Simulation summary

Compound  Symmetry  System  Functional  Remark  Result  experiment
LaCu2Si2  I4/mmm  -  r2SCAN meta-GGA  -  Drude plasma energy ħΩ_p 4.98 eV; √⟨v_F²⟩ 7.56 ×10⁵ m/s; figure of merit ρ0λ 15.4 ×10⁻¹⁶ Ω m²; lowest free-carrier plasma energy 4.94 eV; maximum plasma energy ħω_p 5.04 eV; best-axis ρλ 13.8 ×10⁻¹⁶ Ω m²  -
scheelite-type YAsO₄  -  -  r2SCAN meta-GGA  -  LTC in the direction of easiest heat flow at 300 K from the phonon Boltzmann equation at the r2SCAN level 13.05 W/mK; phonon thermal conductivity divided by linear expansion coefficient at 300 K from r2SCAN 1.70 MW/m  -
Zr₂Cu₃Al  P6₃/mmc  -  r2SCAN meta-GGA  -  average QTAIM atomic volume of Zr 16.0 Å3; average QTAIM atomic volume of Cu 16.7 Å3; average QTAIM atomic volume of Al 12.0 Å3  -
Fm-3m NbC(100) on Pnma GeS(100)  -  -  r²SCAN+rVV10 with HSE06 band edges  this method failed a lab check: a barrier's change between two metals on one substrate  electron injection barrier 0.34 eV; hole injection barrier 1.35 eV  -
NaCa2CsCl6  R3  -  r2SCAN meta-GGA  -  average electron effective mass 0.45 m_e  -
BaMg₅Bi₄  P-3m1  Mg-site Li (Li_{Mg}), Wyckoff position 1b at (0, 0, 0.5), most favourable chemical potential limit for the defect  r²SCAN+rVV10 with HSE06 band edges  -  formation energy for EF in the middle of the band gap 0.14 eV  -
film of Amm2 BaTiO₃(010) on P4/nmm SnO(001)  -  -  r²SCAN+rVV10 with HSE06 band edges  -  ΔEv (BaTiO₃ relative to SnO) -3.01 eV; ΔEc (BaTiO₃ relative to SnO) 0.267 eV  -
KLiHgF6  P312  neutral K interstitial, 27-atom cell, from the pure elements  DFT (PBEsol)  -  E_f -5.12 eV  -
Ti₂NbCr₃Si₃  Amm2  -  r2SCAN meta-GGA  -  modulus of rigidity 107 GPa; modulus of elasticity in tension 259 GPa  -
LaAsTe  Pnma  -  r²SCANh  -  calculated smallest direct gap 0.59 eV; mass per unit volume 6.56 g/cm³; signed distance to the hull of all other phases (positive above) -43 meV per atom  -
LaSBr  P2₁/c  -  r²SCAN+rVV10  -  ΔE_hull 0.0 meV per atom; cohesive energy 5.37 eV atom⁻¹; mass per unit volume 4.72 g/cm³  LaSBr (CeSI type, orthorhombic, Pbca): density 4.72 g/cm³ (X-ray density)
VWNiPt3  Pmm2  neutral Ni vacancy  r2SCAN meta-GGA  -  net magnetic moment of the vacancy supercell relative to the pristine supercell 0.04 μ_B  -
AgAuIn₂O₄  P-6m2  conduction electrons  r²SCAN with spin–orbit coupling  The undoped crystal's own electrons and holes change the coefficient by 10 μV/K or more up to 10²⁰ per cm³ at 300 K, up to 10²⁰ at 600 K and up to 10²⁰ at 900 K, and the second set's often at heavier doping and lower temperature too. Those values, of which some even have their sign reversed, hang on the overlap, and on giving electrons and holes the same relaxation time. r2SCAN can close a real gap. HSE06 gives these bands a gap of 0.59 eV  (S²σ/τ)_max at T = 300 K 1.6 ×10¹⁰ W/(m K² s); (S²σ/τ)_max at T = 600 K 3.4 ×10¹⁰ W/(m K² s)  -
GdI₂  P6₃/mmc  -  r²SCAN+rVV10  -  antiferromagnetic transition temperature 305 K; magnetic ordering temperature in the mean-field approximation 709 K; Curie-Weiss temperature θCW 709 K; width of the magnon spectrum 74 meV  -
RhZn4Ga  C2/c  -  r2SCAN meta-GGA  -  average interband ε₂ between 800 and 2500 nm 40  -
C18H18N2  P-1  -  r²SCAN+rVV10  -  ΔE_hull 254 meV per atom; cohesive energy 4.93 eV atom⁻¹; mass per unit volume 1.27 g/cm³  -